First-principles data

Crystal, Symmetry, System, Functional, Remark, Result, measured
CuAu-I GaAlAs2, -, uniaxial strain ε = +0.8% along [001], AM05, -, "harmonic mean of the directional hole effective masses 0.151 m0; total energy per atom referenced to zero strain 0.317 meV atom⁻¹; uniaxial stress (+ tensile, − compressive) 0.613 GPa", -
HAlO2, Pmn2_1, "(001) in-plane biaxial strain of +3%, no out-of-plane cell relaxation", PBE+D3(BJ), doubtful, harmonic mean of the directional hole effective masses 1.958 m0, -
zinc cadmium selenide (ZnCd3Se4), Cm, -, GGA-PBEsol, -, "harmonic mean of the directional hole effective masses 0.174 m0; Hill shear modulus 16.96 GPa; modulus of elasticity (Hill average) 46.07 GPa; highest Γ-point phonon frequency of the simulation cell 197.6 1/cm; E_mix (ref. CdSe and ZnSe, both P63mc) 13.64 meV atom⁻¹; Poisson's ratio from the Hill-averaged bulk and shear moduli 0.358", -
LaYNb2O8, I-4, on the lattice of LaScNb2O8, GGA-PBE, doubtful, harmonic mean of the directional hole effective masses 1.897 m0, -
aluminum gallium phosphide (AlGaP2), P3m1, -, GGA-PBE, -, harmonic mean of the directional hole effective masses 0.312 m0, -
titanium dioxide (TiO2), P3_221, "biaxial ε_∥ = +1.5%, (0001) plane", DFT-LDA, -, harmonic mean of the directional hole effective masses 2.019 m0, "unstrained TiO2 (anatase, I41/amd): hole mass 0.8 m_e (298 K)"
tin silicide (SnSi5), I-4m2, -, SCAN, -, harmonic mean of the directional hole effective masses 0.197 m0, -
rutile MgF2, P42/mnm, -1% uniaxial strain along [001], LAK, -, "harmonic mean of the directional hole effective masses 2.868 m0; total energy per atom referenced to zero strain 0.741 meV atom⁻¹; uniaxial stress (+ tensile, − compressive) -1.850 GPa", -
indium aluminum arsenide (InAl2As3), I-4m2, -, DFT-LDA, -, harmonic mean of the directional hole effective masses 0.150 m0, -
spinel cadmium indate, -, -, LAK, doubtful, harmonic mean of the directional hole effective masses 7.884 m0, -
Ba2SeO, P4/mmm, -, SCAN, doubtful, harmonic mean of the directional hole effective masses 1.149 m0, -
In2Ga2SSe3, P3m1, -, PBE+D3(BJ), -, harmonic mean of the directional hole effective masses 0.176 m0, -